SiTe₃ (001) surface [Pnma, orthorhombic], outermost layer 2 Te (out of SiTe₃), subsurface SiTe (out of SiTe₃) and SiTe₃ by r²SCAN+rVV10 → mean of the two principal surface stresses (tension positive) -0.3 N/m
Pd2ZrIn [Fm-3m], (100) surface, ending in half a plane of Pd over ZrIn by r2SCAN → mean of the two principal surface stresses (tension positive) 1.9 N/m
NaN₃ (01-12) surface [R-3m, rhombohedral], outermost layer N, subsurface NaN by r2SCAN → mean of the two principal surface stresses (tension positive) -0.4 N/m
LiIrSn4 [I4/mcm], (001) surface, ending in half a plane of Li over 2 Sn by r2SCAN → mean of the two principal surface stresses (tension positive) 0.0 N/m
RuSi [C2/m], (001) surface, ending in Si over Ru by r2SCAN → mean of the two principal surface stresses (tension positive) 2.6 N/m
tetragonal Fe₃B (110) surface [I-4, tetragonal], outermost layer Fe, subsurface Fe and FeB by r2SCAN → mean of the two principal surface stresses (tension positive) 2.2 N/m
Mg₅Rh₄Au (101) surface [P4/mmm, tetragonal], outermost layer MgRh, subsurface MgRh and MgAu by r2SCAN → mean of the two principal surface stresses (tension positive) 1.2 N/m
GeV4S8 [I-4m2], (110) surface, ending in 2 S over 2 S and 2 V by r2SCAN → mean of the two principal surface stresses (tension positive) 1.2 N/m
Ti₆N (0001) surface [P-31m, trigonal], outermost layer 3 Ti, subsurface N by r2SCAN → mean of the two principal surface stresses (tension positive) 1.3 N/m
La₇GaBi₂N₂ (101) surface [I4/mmm, tetragonal], outermost layer half a plane of Ga, subsurface La by r²SCAN+rVV10 → mean of the two principal surface stresses (tension positive) 0.9 N/m
Hf6C5 [C2/m], (10-1) surface, ending in Hf6C5 over Hf6C5 by r2SCAN → mean of the two principal surface stresses (tension positive) 2.8 N/m
TlSe-type In₀.₅Ga₀.₅Se (321) surface, outermost layer Se, subsurface InGa by r²SCAN+rVV10 → mean of the two principal surface stresses (tension positive) 0.1 N/m
Ir2Al9 [P21/c], (010) surface, ending in Al over Al by r2SCAN → mean of the two principal surface stresses (tension positive) 0.5 N/m
cubic Laves phase YRh₂ (111) surface, outermost layer half a plane of Rh, subsurface Y by r2SCAN → mean of the two principal surface stresses (tension positive) 2.8 N/m
Mg₂InN (10-10) surface [P6₃/mmc, hexagonal], outermost layer In (out of Mg₂In), subsurface 2 Mg (out of Mg₂In) and 2 N by r2SCAN → mean of the two principal surface stresses (tension positive) 0.9 N/m
Ca2Au2Pb [P4/mbm], (110) surface, ending in half a plane of Pb over Ca by r2SCAN → mean of the two principal surface stresses (tension positive) 0.5 N/m
Zr₂Sb (101) surface [I4/mmm, tetragonal], outermost layer half a plane of Zr, subsurface Zr and Sb by r2SCAN → mean of the two principal surface stresses (tension positive) 0.6 N/m
SmCrS₃ (100) surface [Pnma, orthorhombic], outermost layer S, subsurface Sm by r2SCAN (remark: 4f levels left out) → mean of the two principal surface stresses (tension positive) 1.2 N/m
MnCoGa₂ (001) surface [P4/mmm, tetragonal], outermost layer half a plane of Mn, subsurface Ga by r2SCAN → mean of the two principal surface stresses (tension positive) -0.9 N/m
HfCu2P2 [P-3m1], (0001) surface, ending in Cu over P by r2SCAN → mean of the two principal surface stresses (tension positive) -1.5 N/m
Sr₃YMg₄ (101) surface [P4/mmm, tetragonal], outermost layer half a plane of Y, subsurface Mg by r2SCAN → mean of the two principal surface stresses (tension positive) 0.7 N/m
Y₆Co₂Zn (101) surface [Immm, orthorhombic], outermost layer half a plane of Zn, subsurface YCo by r2SCAN → mean of the two principal surface stresses (tension positive) 0.7 N/m
wurtzite CdS [P63mc], (11-20) surface, ending in CdS over CdS by r²SCAN+rVV10 → mean of the two principal surface stresses (tension positive) 0.2 N/m
AgCoTe4 [C2/m], (20-1) surface, ending in half a plane of Ag over Te by r²SCAN+rVV10 → mean of the two principal surface stresses (tension positive) 1.0 N/m
YbCuW₂O₈ (011) surface [P2/c, monoclinic], outermost layer half a plane of O, subsurface CuO by r2SCAN → mean of the two principal surface stresses (tension positive) -0.3 N/m
HfCuGe₂ (100) surface [P4/nmm, tetragonal], outermost layer HfCuGe₂, subsurface HfCuGe₂ by r2SCAN → mean of the two principal surface stresses (tension positive) 1.2 N/m
LaPdSn [Pnma], (101) surface, ending in La over LaPdSn by r2SCAN → mean of the two principal surface stresses (tension positive) 0.6 N/m
La₂Co₃ (001) surface [Cmce, orthorhombic], outermost layer half a plane of Co, subsurface La by r2SCAN → mean of the two principal surface stresses (tension positive) 1.6 N/m
Ba₃SiO (121) surface [Imma, orthorhombic], outermost layer 2 Ba, subsurface Ba by r²SCAN+rVV10 (remark: The ionisation energy lies outside the usual range, so it may be wrong) → mean of the two principal surface stresses (tension positive) 0.7 N/m
Ba3AlO5 [I4/mcm], (001) surface, ending in half a plane of Ba2O over 2 O by r2SCAN → mean of the two principal surface stresses (tension positive) 0.6 N/m
CrAu₄ (101) surface [I4/m, tetragonal], outermost layer Au, subsurface Au and Cr by r2SCAN → mean of the two principal surface stresses (tension positive) 1.3 N/m
Sc₆SiS₅ (131) surface [C2/m, monoclinic], outermost layer Sc₆SiS₅, subsurface Sc₆SiS₅ by r2SCAN → mean of the two principal surface stresses (tension positive) 1.7 N/m